First-principles data

With r2SCAN, we obtain for K₂AuSb [Cmcm] a formation energy from the elements of -0.62 eV per atom.